{"formula": "lutetium bismuth oxide LuBiO₂", "sg": "R3̄m", "xc": "r2SCAN", "dω/dP of the highest-frequency phonon [cm-1/GPa]": 6.1, "Grüneisen parameter of the highest-frequency mode": 1.31, "minimum mode Grüneisen parameter for frequencies at or above 50 cm-1": -1.2, "K_0 [GPa]": 122}
{"formula": "LaSe₂I₂", "sg": "P1̄", "xc": "r2SCAN + spin-orbit coupling", "hole-band spin splitting [meV]": 0.00, "linear-in-k valence-band spin-splitting parameter [eV Å]": 0.00, "CB spin splitting [meV]": 0.00, "coefficient α of the linear-in-k spin splitting in the conduction band [eV Å]": 0.00}
{"formula": "barium cobalt zinc phosphide BaCoZnP", "sg": "P4/nmm", "xc": "r2SCAN+rVV10", "bare Drude plasma energy [eV]": 4.63, "minimum Drude plasma frequency over polarization directions [eV]": 2.01, "energy of the lowest plasmon mode [eV]": 10.62, "−ε′/ε″ (633 nm)": 0.66, "solar-weighted absorptance of an optically thick sample [%]": 40, "visible light transmittance of a 10 nm film [%]": 44}
{"formula": "cesium aluminum arsenide Cs₃AlAs₂", "sg": "P2₁/c", "xc": "r2SCAN+rVV10", "energy separation between the two highest valence bands [eV]": 0.00}
{"formula": "copper iron oxide Cu₅FeO₄", "sg": "P1̄", "xc": "HSE06", "largest site-resolved magnetic moment [μB]": 3.67, "magnetization [T]": 0.00, "energy gain of the FM state over the most stable alternative spin configuration [meV per magnetic atom]": -281}
{"formula": "Y₄BiSeS₂", "sg": "P2/m", "xc": "r2SCAN", "V_zz at the Bi nucleus [×10²¹ V/m²]": -4.00, "bismuth electric field gradient (EFG) asymmetry parameter": 0.11, "Bi quadrupolar coupling constant C_Q (absolute value) [MHz]": 40.8, "position of the highest-frequency peak in the bismuth NQR spectrum [MHz]": 6.80, "V_zz at the Se nucleus [×10²¹ V/m²]": 4.39, "selenium electric field gradient (EFG) asymmetry parameter": 0.78}
{"formula": "defect chalcopyrite zinc gallium telluride", "xc": "HSE06", "electronic dielectric constant": 8.54, "refractive index": 2.92, "birefringence magnitude": 0.026, "sub-gap reflectivity R": 0.240, "electronic polarisability [Å³ per formula unit]": 36.0}
{"formula": "AgGe₂AsSe₆", "sg": "C2/c", "xc": "r2SCAN+rVV10", "hole mass 22° off the c-axis [m_0]": 0.67, "hole eff. mass (22° from bc-plane normal) [m_0]": 0.81, "hole eff. mass (b direction) [m_0]": 1.5}
{"formula": "BiCuS2", "sg": "Pnma", "case": "Pb on Bi's site, in the growth that favours it most", "xc": "r2SCAN+rVV10 with HSE06 band edges", "E_form at the VBM (q = 0) [eV]": 0.90, "E_form at the VBM (q = -1) [eV]": 0.95}
{"formula": "Ce4Fe3B6", "sg": "R-3m", "xc": "r2SCAN", "Ce 5d partial density of states at the Fermi level per eV per Ce atom": 0.32, "Ce 4f partial density of states at the Fermi level per eV per Ce atom": 1.15, "Fe 3d partial density of states at the Fermi level per eV per Fe atom": 0.58, "B 2p partial density of states at the Fermi level per eV per B atom": 0.051}
{"formula": "thallium tungsten fluoride Tl₄WF₇", "sg": "C2/m", "xc": "r2SCAN+U", "m_e* (DOS) [m_0]": 1.3, "300 K effective density of conduction-band states N_C [per cm³]": 3.6e+19, "splitting between the lowest CB and the next like-spin CB [eV]": 0.04, "effective mass of a hole (m*_h) [m_0]": 45, "density of states effective mass of holes [m_0]": 16, "valence band effective density of states N_v at 300 K [per cm³]": 1.6e+21}
{"formula": "magnesium cadmium zinc telluride Mg₂Cd₂ZnTe₅", "sg": "I4̄m2", "xc": "HSE06", "computed widest band gap in the vicinity of the Fermi level [eV]": 2.159, "computed energy separation between the highest filled and lowest empty states [eV]": 2.159}